Simulation summary

GdAu4Zn2 (space group I4/mmm) was studied in r2SCAN, where its net magnetic moment equals 7.27 μB per formula unit. Within r2SCAN, monoclinic K₃Ca₂NpO₆ (space group C2/m, #12) is found to have a net magnetic moment of 2.00 μB per formula unit. Within PBE, monoclinic MoAl₃ (space group C2/m, #12) is found to have a net magnetic moment of 0.00 μB per formula unit. Within PBEsol+U+SOC, monoclinic Pb₂Mn₂S₃Te (space group Pm, #6) (remark: not the ground state) is found to have a net magnetic moment of 9.99 μB per formula unit. Within r2SCAN, cubic LiRh₂As (space group Fm3̄m, #225) is found to have a net magnetic moment of 0.00 μB per formula unit. Within r2SCAN+rVV10, tetragonal Cd₇(BF₄)₂S₆ (space group P4̄, #81) is found to have a net magnetic moment of 0.00 μB per formula unit. monoclinic H₄MnO₂Cl₂ (space group C2/m, #12) was studied in SCAN (remark: not the ground state), where its net magnetic moment equals 5.00 μB per formula unit. Within r2SCAN+SOC, tetragonal Fe₄Ni₅ (space group I4/mmm, #139) is found to have a net magnetic moment of 15.34 μB per formula unit. tetragonal LaPd₂Al₂ (space group P4/nmm, #129) was studied in r2SCAN+rVV10, where its net magnetic moment equals 0.00 μB per formula unit. Within r2SCAN+rVV10, orthorhombic Rb₂AgTaS₄ (space group Fddd, #70) is found to have a net magnetic moment of 0.00 μB per formula unit. orthorhombic ScNiB₃ (space group Cmcm, #63) was studied in r2SCAN, where its net magnetic moment equals 0.00 μB per formula unit. Mn2CoSi (space group F-43m) was studied in rev-vdW-DF2+SOC (remark: doubtful), where its net magnetic moment equals 3.00 μB per formula unit. Within LDA+U, rhombohedral BiAsFeAlO₆ (space group R3, #146) (remark: another spin order may be lower) is found to have a net magnetic moment of 5.0 μB per formula unit. monoclinic KV₄O₈ (space group Cm, #8) was studied in PBE+U (remark: another spin order may be lower), where its net magnetic moment equals 5.00 μB per formula unit. orthorhombic W₉P (space group Pmm2, #25) was studied in PBE, where its net magnetic moment equals 0.00 μB per formula unit. Within r2SCAN, Ti3CrCo2 (space group Cmmm) is found to have a net magnetic moment of 2.17 μB per formula unit. monoclinic Na₂Sn₃ON₂ (space group Cm, #8) was studied in r2SCAN+rVV10, where its net magnetic moment equals 0.00 μB per formula unit. monoclinic U₂Si (space group C2/m, #12) was studied in PBE, where its net magnetic moment equals 0.00 μB per formula unit. Within r2SCAN, rhombohedral GdNiPd₃In (space group R3m, #160) (remark: another spin order may be lower) is found to have a net magnetic moment of 6.88 μB per formula unit. Sr2YBiO6 (space group Fm-3m) was studied in r2SCAN, where its net magnetic moment equals 0.00 μB per formula unit. trigonal AcCrUO₆ (space group P3̄1c, #163) was studied in r2SCAN+U, where its net magnetic moment equals 0.00 μB per formula unit. monoclinic aluminum titanate (space group Cc, #9) was studied in r2SCAN+rVV10, where its net magnetic moment equals 0.00 μB per formula unit. Cs2KCuCl6 (space group Fm-3m) was studied in r2SCAN+rVV10, where its net magnetic moment equals 0.00 μB per formula unit. monoclinic NaCr(SeO₄)₂ (space group C2/m, #12) was studied in r2SCAN, where its net magnetic moment equals 0.00 μB per formula unit.